First-principles data

DFT-r2SCAN run on Ge2ON2 [Imm2] finished: conduction-band Fröhlich electron–phonon coupling constant = 0.959, polaronic binding energy of a conduction electron = 76 meV, effective mass of the electron polaron = 0.40 m0, hole Fröhlich coupling constant = 2.11, hole-polaron binding energy E_b = 169 meV, hole polaron effective mass = 2.3 m0
r²SCAN+rVV10 run on BaGe2Te4 [I4/m, tetragonal] finished: C_abs/V of a small sphere in water (400–700 nm) = 11 μm²/μm³, C_abs/V of a small sphere in water (700–1350 nm) = 6.2 μm²/μm³
DFT-r2SCAN run on Ho(OH)3 [P63/m], (10-10) surface, ending in O over 2 H (remark: 4f levels left out) finished: azimuthally averaged tensile surface stress = 0.6 N/m
DFT-r2SCAN run on BaRhPuO6 [P-31c] finished: energy above hull (E_hull) = 99 meV per atom, atomization energy per atom = 5.32 eV per atom, density = 6.74 g/cm3, ΔE_f with SOC = -2.304 eV per atom
r²SCAN+rVV10 run on Ba2Ga2SrZn2 [R-3m, rhombohedral] finished: Zn-site field-gradient asymmetry parameter = 0.00, magnitude of C_Q(Zn) = 26.3 MHz, highest zero-field quadrupole resonance frequency of the Zn nuclei = 7.90 MHz
DFT-r2SCAN run on amorphous CoTiP alloy (atomic ratio Co:Ti:P = 58:19:23) (remark: a learned potential made the glass) finished: density = 7.134 g/cm3, energy of formation ΔE_f = -0.410 eV per atom
DFT-r2SCAN run on BaCdO4Sr2 [Cmcm, orthorhombic] finished: electron occupation of the 5p subshell per barium atom = 5.9, centroid of the occupied Ba 5p PDOS (E_VBM = 0) = -11.17 eV, electron occupation of the 4d subshell per cadmium atom = 9.9, centroid of the occupied Cd 4d PDOS (E_VBM = 0) = -7.00 eV, electron occupation of the 2p subshell per oxygen atom = 5.4, centroid of the occupied O 2p PDOS (E_VBM = 0) = -0.99 eV
r²SCAN+rVV10 run on Ba2O2Sb3Sr4 [I4/mmm, tetragonal] finished: orbital-resolved DOS at E_F for Ba 5d (eV⁻¹ per Ba atom) = 0.21, orbital-resolved DOS at E_F for Sr 4d (eV⁻¹ per Sr atom) = 0.14, orbital-resolved DOS at E_F for Sb 5s (eV⁻¹ per Sb atom) = 0.003, orbital-resolved DOS at E_F for Sb 5p (eV⁻¹ per Sb atom) = 1.33, orbital-resolved DOS at E_F for O 2p (eV⁻¹ per O atom) = 0.089
r²SCAN+rVV10 run on Au2TeS [Cm] finished: calculated band gap in the presence of spin-orbit coupling = 0.00 eV
r²SCAN+rVV10 with HSE06 band edges run on rock-salt NaI(100)/cubic KBr(100) heterojunction, coincidence cell 2 finished: valence band step from KBr to NaI = 0.854 eV, conduction band step from KBr to NaI = -0.194 eV
r²SCAN+rVV10 with HSE06 band edges run on post-perovskite CaPtO3(110)/tetragonal ZrO2(100) heterojunction finished: valence band step from ZrO2 to CaPtO3 = 1.55 eV, conduction band step from ZrO2 to CaPtO3 = -1.04 eV
DFT (LDA) run on WS2 [P63/mmc], on the lattice of WSe2 finished: calculated minimum vertical band gap = 1.329 eV [measured: unstrained WS2 (P63/mmc): smallest direct gap = 2.0 eV (300 K, A exciton transition energy, exciton binding not added)]
DD-RSH-CAM run on Ag2BGaSe4 [I-4, tetragonal], vacant Se site finished: (2+/0) defect level above the top of the valence band = 0.78 eV, (2+/0) defect level below the bottom of the conduction band = 1.51 eV, acceptor ionization energy (0/-) = 2.13 eV, (0/-) defect level below the bottom of the conduction band = 0.15 eV, (-/2-) defect level above the top of the valence band = 2.15 eV, (-/2-) defect level below the bottom of the conduction band = 0.13 eV
DFT-r2SCAN run on HfO6RhSr2 [Fm-3m, cubic] finished: spin wave (SW) bandwidth W_SW = 245 meV
DFT-r2SCAN run on AlCFeMn2 [P4/mmm, tetragonal] finished: zz component of the Mn electric-field-gradient tensor in its principal axis system = -9.70 ×10²¹ V/m², Mn-site field-gradient asymmetry parameter = 0.06, magnitude of C_Q(Mn) = 77.4 MHz, highest zero-field quadrupole resonance frequency of the Mn nuclei = 23.2 MHz, zz component of the Fe electric-field-gradient tensor in its principal axis system = -7.61 ×10²¹ V/m², Fe-site field-gradient asymmetry parameter = 0.13
r²SCAN+rVV10 run on MoNd2O12Te3 [Pnma, orthorhombic] (remark: 4f levels left out) finished: energy above hull (E_hull) = 0.0 meV per atom, density = 6.01 g/cm3, ΔE_f with SOC = -2.199 eV per atom
r²SCAN+U run on (0001) CoF6Pt surface [R-3, rhombohedral], outermost layer a half layer of Co, subsurface 3 F finished: magnetic moment within the atomic spheres of the uppermost Co atoms = 2.59 μB
DFT-HSE06 run on LiFe(AsO4)(OH) [P-1] finished: calculated bandgap = 4.05 eV
r²SCAN+rVV10 run on Br6GeSnSr [P42nm, tetragonal] finished: ΔH_f = -1.21 eV per atom
DFT-r2SCAN run on inverse perovskite OPbYb3 finished: density = 11.22 g/cm3, energy above the convex hull of competing phases = -57 meV per atom, atomization energy per atom = 4.06 eV per atom, DOS at E_F = 0.29 per eV per atom
HSE06 with independent particles, at long wavelengths run on MgO8Ru2 [P1, triclinic] finished: static-limit birefringence Δn(0) at the HSE06 independent-particle level = 1.201, long-wavelength refractive index (HSE06-IPA) = 2.79
DFT (LDA) run on Ta2HfVC3 [Cm] finished: DOS within ~0.2 eV of E_F = 0.431 states/eV per atom
DFT-r2SCAN run on Co2Ga7Zn3 [C2/c, monoclinic] finished: NN Co–Ga separation = 2.36 angstrom, NN Co–Zn separation = 2.44 angstrom
r²SCAN with HSE06 band edges run on post-perovskite GeMgO3, Cl substituting for O, at (0, 0.37, 0.56), Wyckoff 8f (remark: further charges may be stable) finished: number of unpaired spins in charge state +1 = 0.00, number of unpaired spins in charge state 0 = 1
DFT-r2SCAN run on Ag2Pd7Y3 [R-3m, rhombohedral] finished: real part of the dielectric function at 633 nm = -4.7, imaginary dielectric function ε_2(633 nm) = 21
DFT-r2SCAN run on O8PbPd3 [Pm, monoclinic], temperature: 300 finished: κ_L along c at 300 K (r2SCAN-BTE) = 9.61 W m⁻¹ K⁻¹
DFT-r2SCAN run on Au2Cs3KP2 [Pm, monoclinic] (remark: doubtful) finished: ε(0) = 14.4
BEEF-vdW run on CaZn [Pm-3m, cubic] (remark: without LO-TO splitting) finished: highest optical phonon frequency at Γ = 151 cm^-1
DFT-r2SCAN run on (100) In4PbSr3 surface [Cmcm, orthorhombic], outermost layer In4PbSr3, subsurface In4PbSr3 finished: vacuum work function = 3.49 eV
optB88-vdW run on CdPb2S6Sn3 [C2/m, monoclinic] finished: ΔH_f = -0.65 eV per atom
DFT-r2SCAN run on AsBePSn [Cc, monoclinic] finished: V/N = 21.1 Å3/atom
DFT-r2SCAN run on Ag8F6S [R-3, rhombohedral], +1% (10-10) biaxial strain finished: lowest ω_opt(Γ) (< 0 if imaginary) = 26.58 cm^-1